DFT results

Co₂GePtSi (Amm2, no. 38) | PET-OMat-S (machine-learned potential) | cell volume V (Z = 2): 142.1 Å³
TbOF (R-3m) | r2SCAN | cell volume V (hexagonal axes, 18 atoms): 239.2 Å³
SrZnOTe (P63mc) | r2SCAN+D4 | cell volume V (8 atoms): 185.4 Å³ | volume per atom: 23.18 Å³
GePtTe (Pca2₁, no. 29) | r2SCAN+rVV10 | cell volume V: 247.6 Å³ | number of atoms in the cell: 12 | volume per atom: 20.63 Å³
AgCs₂F₆Na (Fm3̄m, no. 225) | PBE+D4 | cell volume V: 726.8 Å³ | number of formula units Z: 4
IPmS (R3̄m, no. 166) | r2SCAN+rVV10 | cell volume V (hexagonal axes): 596.9 Å³ | number of formula units Z: 6
BaMo2O6 (P-31m) | SOGGA | cell volume V: 134.5 Å³ | number of formula units Z: 1
Ge₆Mn₃V₃Y (P6mm, no. 183) | PBEsol | cell volume V: 188.3 Å³ | number of formula units Z: 1
Co₂Pd₃Pt₅Si₅ (R3m, no. 160) | PBEsol | cell volume V (hexagonal axes, Z = 3): 683.9 Å³
rutile molybdenum dioxide (P4₂/mnm, no. 136) | CHGNet 0.3.0 (machine-learned potential) | cell volume V (Z = 2): 73.21 Å³
AuPt (P6̄m2, no. 187) | EAM (force field) | cell volume V: 34.26 Å³ | number of formula units Z: 1
ordered Hf₀.₅Ti₀.₅O₂ (I4₁/a, no. 88) | SevenNet-0 (machine-learned potential) | cell volume V: 257.7 Å³ | number of atoms in the cell: 24 | volume per atom: 10.74 Å³
AlHfP₂Tl (P4̄m2, no. 115) | PBE | cell volume V: 132.1 Å³ | number of formula units Z: 1 | volume per atom: 26.41 Å³
AlCu₃Pt₂TaTi (Pmm2, no. 25) | r2SCAN | cell volume V: 114.1 Å³ | number of formula units Z: 1 | volume per atom: 14.27 Å³
KLaHfPbO6 (F-43m) | MACE-MPA-0 (machine-learned potential) | cell volume V: 588.2 Å³ | number of formula units Z: 4
FeB (Cmcm) | PBE | cell volume V: 64.12 Å³ | number of atoms in the cell: 8 | volume per atom: 8.015 Å³
Au₃CuSn₄ (P3̄m1, no. 164) | PET-MAD-S 1.6 (machine-learned potential) | cell volume V (Z = 1): 174.8 Å³
KSrP (Pnma) | r2SCAN | cell volume V (Z = 4): 383.0 Å³
La5NO2S4 (C2/m) | SevenNet-0 (machine-learned potential) | cell volume V: 1066 Å³ | number of atoms in the cell: 48
CaCd₃Mg₂ (P4/mmm, no. 123) | optPBE-vdW | cell volume V: 142.1 Å³ | number of atoms in the cell: 6
Zn3InCrO6 (R3m) | PBE+U | cell volume V (hexagonal axes): 408.9 Å³ | number of formula units Z: 3
O₃PbW (Pm3̄m, no. 221) | PET-MAD-S 1.6 (machine-learned potential) | cell volume V (5 atoms): 64.03 Å³
Ni3Sn (P63/mmc) | PBEsol | cell volume V (8 atoms): 99.36 Å³
Ca₆Ga₂Mg (Immm, no. 71) | r2SCAN | cell volume V (36 atoms): 1180 Å³